compound; symmetry; functional; magnetic ions' share of the states at the poorer edge of the gap by DMFT, taken as 0 if there is no gap or a wide band sets it [%]
ε-NbN; P63/mmc; PBEsol+DMFT at 600 K with a fixed double counting; 0.00